V0.5Mo0.5 (Im-3m), random alloy by r2SCAN meta-GGA -> mixing energy -104.9 meV atom⁻¹, regular-solution interaction parameter -0.420 eV per shared site, theoretical density 8.48 g/cm3, excess volume relative to Vegard's law -0.2 %
LiBa4Pb12 (Im-3m) by r2SCAN meta-GGA -> mean atomic volume 32.8 Å³ per atom
hafnium titanate (No. 88), hafnium antisite on the titanium site by r²SCAN with HSE06 band edges -> (+2/0) thermodynamic transition level above the valence band edge 0.53 eV, (+2/0) thermodynamic transition level below the conduction band edge 4.44 eV
Tl3Cr2PaSe6 (No. 12) by r²SCAN+rVV10 -> minimum Cr–Se interatomic distance 2.63 Å, minimum Pa–Se interatomic distance 2.79 Å, minimum Tl–Se interatomic distance 3.24 Å